Within r2SCAN+U, Ba2PaPuO6 (space group P21/c) is found to have an average Bader volume per Ba atom of 24.3 Å3, an average Bader volume per Pa atom of 15.6 Å3, an average Bader volume per Pu atom of 18.1 Å3 and an average Bader volume per O atom of 15.3 Å3. LiFeMoO4Cl (space group P2_1/m, monoclinic) was studied in HSE06 hybrid DFT, where its theoretical minimum direct energy gap equals 2.85 eV. Within r2SCAN meta-GGA, Zr3PtC (space group Imma, orthorhombic) is found to have a DOS at E_F of 0.35 per eV per atom. Zr2Cu3Ga4 (space group Cmce, orthorhombic) was studied in r2SCAN meta-GGA, where its occupation n_4d per Zr atom equals 3.1, its barycentre of the filled part of the Zr 4d band referenced to the Fermi energy equals -1.95 eV, its occupation n_3d per Cu atom equals 9.7, its barycentre of the filled part of the Cu 3d band referenced to the Fermi energy equals -3.59 eV, its occupation n_4s per Ga atom equals 1.1 and its barycentre of the filled part of the Ga 4s band referenced to the Fermi energy equals -6.84 eV. Within r2SCAN meta-GGA, Ti4VIr3 (space group I4/mmm) is found to have an elastic constant C11 of 335 GPa, an elastic constant C12 of 160 GPa, an elastic constant C13 of 156 GPa, an elastic constant C33 of 369 GPa and an elastic constant C44 of 82.1 GPa. N-type carriers in double perovskite Ba2CaTeO6 was studied in HSE06+SOC, where its Seebeck coefficient at 600 K and a carrier concentration of 1e+18 cm⁻³ equals -481 μV/K, its Seebeck coefficient at 600 K and a carrier concentration of 1e+19 cm⁻³ equals -286 μV/K and its Seebeck coefficient at 600 K and a carrier concentration of 1e+20 cm⁻³ equals -116 μV/K. Within r2SCAN meta-GGA, CaC6 (space group P6_3/mmc, hexagonal) is found to have a real part of the dielectric constant at a wavelength of 633 nm of -6.5 and an imaginary part of the dielectric function at 633 nm of 2.3. Sr3In2Sn9 (space group Immm, orthorhombic) was studied in r2SCAN meta-GGA, where its EFG V_zz (In) equals 6.73 ×10²¹ V/m², its EFG asymmetry (In) equals 0.62, its In quadrupolar coupling magnitude equals 126 MHz and its highest nuclear quadrupole resonance frequency of indium equals 20.3 MHz. Rb3OsO5 (space group Cmcm, orthorhombic) was studied in r2SCAN meta-GGA, where its ΔE to next VB (same spin) equals 0.00 eV. MnP-type PdSn (-0.8% uniaxial strain along [010]) was studied in r2SCAN meta-GGA, where its DOS near E_F (about ±0.2 eV) equals 0.229 states/eV per atom, its energy difference ΔE with respect to the unstrained lattice equals 0.144 meV atom⁻¹ and its longitudinal stress in uniaxial tension (+) or compression (−) equals -0.293 GPa. YZrAg6 (space group Pmm2) was studied in r2SCAN meta-GGA, where its Bader partial charge averaged over Y sites equals 1.73 e, its Bader partial charge averaged over Zr sites equals 1.60 e and its Bader partial charge averaged over Ag sites equals -0.56 e. Within r2SCAN+rVV10, NH4Al(BH4)4 (space group Fddd) is found to have an effective mass of electrons along the crystallographic a axis of 1.0 m₀, an electron effective mass along the c axis of 1.1 m₀ and an electron effective mass m_e* along the b direction of 2.7 m₀.